Simulation summary

crystal	space group	method	calculated smallest direct gap [eV]
Y6TeO12	R-3	GW (G₀W₀@r²SCAN)	5.421
Cs2TeBr4I2	C2/m	optB86b-vdW	1.984